Computed values

[PBE] ordered Zr0.25Hf0.75O2 [P-4m2]: volume of the conventional unit cell (12 atoms) = 171.2 Å³
[r2SCAN+D3(BJ)] simple cubic Bi [Pm-3m]: cell volume (1 atom) = 33.87 Å³
[r2SCAN] Ni2CoV3Si3 [Pnma]: cell volume V = 436.7 Å³, number of atoms in the cell = 36
[r2SCAN] LiGeTe2 [P-1]: unit cell volume (24 atoms) = 703.7 Å³